First-principles data

Calculations on CoPtRu₂Si₈ in P2/m with PBE yield a cell volume of 178.7 Å³ and a number of atoms in the cell of 12.
Calculations on FeTiW₆ in R3̄m with r2SCAN yield a unit cell volume (hexagonal axes, 24 atoms) of 369.6 Å³.
Calculations on rhodium diselenide in Pnma with r2SCAN yield a cell volume (Z = 8) of 471.8 Å³.
With MS-B86bl, we obtain for AlBe₄Ir in F4̄3m a unit cell volume of 229.3 Å³ and a number of formula units Z of 4.